First-principles data

TaRuSb (100) [F-43m]/Sr2TiO4 (001) [I4/mmm] heterojunction
functional: r²SCAN+rVV10 with HSE06 band edges
valence band step from Sr2TiO4 to TaRuSb: 2.17 eV
conduction band step from Sr2TiO4 to TaRuSb: -0.12 eV

ZnTe (110) [F-43m]/TiS3 (001) [P21/m] heterojunction
functional: r²SCAN+rVV10 with HSE06 band edges
valence band step from TiS3 to ZnTe: 0.43 eV
conduction band step from TiS3 to ZnTe: 1.38 eV